DFT results

## Li2Mg3F8 (C2/m)
a learned potential, on slabs that it relaxed and DFT didn't results
⟨γ⟩_Wulff (MLIP-relaxed slabs, not DFT-relaxed): 0.57 J/m^2
Wulff area fraction of the main facet family from slabs relaxed with a machine-learning potential but not with DFT: 45 %
flatness of the Wulff construction from slabs optimized with a machine-learned interatomic potential and not with DFT: 1.97
equilibrium crystal shape (ECS) elongation from MLFF-relaxed slabs without DFT relaxation: 1.05
sphericity of the equilibrium crystal shape from slabs relaxed with a machine-learning potential rather than DFT: 0.84

## CuNbS2 (P63mc), face: (0 0 1)
a learned potential, on slabs that it relaxed and DFT didn't results
⟨γ⟩_Wulff (MLIP-relaxed slabs, not DFT-relaxed): 1.45 J/m^2
Wulff area fraction of the main facet family from slabs relaxed with a machine-learning potential but not with DFT: 39 %
flatness of the Wulff construction from slabs optimized with a machine-learned interatomic potential and not with DFT: 1.05
equilibrium crystal shape (ECS) elongation from MLFF-relaxed slabs without DFT relaxation: 1
sphericity of the equilibrium crystal shape from slabs relaxed with a machine-learning potential rather than DFT: 0.95
{001} contribution to the surface area of the equilibrium crystal shape (ECS), from slabs optimized with an ML potential rather than DFT: 17 %

## rhombohedral Tb5Al4C6H2 (R-3m)
a learned potential, on slabs that it relaxed and DFT didn't results
⟨γ⟩_Wulff (MLIP-relaxed slabs, not DFT-relaxed): 1.13 J/m^2
Wulff area fraction of the main facet family from slabs relaxed with a machine-learning potential but not with DFT: 53 %
flatness of the Wulff construction from slabs optimized with a machine-learned interatomic potential and not with DFT: 2.08
equilibrium crystal shape (ECS) elongation from MLFF-relaxed slabs without DFT relaxation: 1
sphericity of the equilibrium crystal shape from slabs relaxed with a machine-learning potential rather than DFT: 0.78

## rhombohedral ZrBH (R-3m)
a learned potential, on slabs that it relaxed and DFT didn't results
⟨γ⟩_Wulff (MLIP-relaxed slabs, not DFT-relaxed): 2.06 J/m^2
Wulff area fraction of the main facet family from slabs relaxed with a machine-learning potential but not with DFT: 43 %
flatness of the Wulff construction from slabs optimized with a machine-learned interatomic potential and not with DFT: 1.89
equilibrium crystal shape (ECS) elongation from MLFF-relaxed slabs without DFT relaxation: 1
sphericity of the equilibrium crystal shape from slabs relaxed with a machine-learning potential rather than DFT: 0.86

## rhombohedral ordered Ba0.5Ca0.5F2 (R-3m)
a learned potential, on slabs that it relaxed and DFT didn't results
⟨γ⟩_Wulff (MLIP-relaxed slabs, not DFT-relaxed): 0.36 J/m^2
Wulff area fraction of the main facet family from slabs relaxed with a machine-learning potential but not with DFT: 89 %
flatness of the Wulff construction from slabs optimized with a machine-learned interatomic potential and not with DFT: 1
equilibrium crystal shape (ECS) elongation from MLFF-relaxed slabs without DFT relaxation: 1.43
sphericity of the equilibrium crystal shape from slabs relaxed with a machine-learning potential rather than DFT: 0.82

## tetragonal Ba2Pt2BBr2 (I4/mmm)
a learned potential, on slabs that it relaxed and DFT didn't results
⟨γ⟩_Wulff (MLIP-relaxed slabs, not DFT-relaxed): 0.39 J/m^2
Wulff area fraction of the main facet family from slabs relaxed with a machine-learning potential but not with DFT: 64 %
flatness of the Wulff construction from slabs optimized with a machine-learned interatomic potential and not with DFT: 3.82
equilibrium crystal shape (ECS) elongation from MLFF-relaxed slabs without DFT relaxation: 1
sphericity of the equilibrium crystal shape from slabs relaxed with a machine-learning potential rather than DFT: 0.70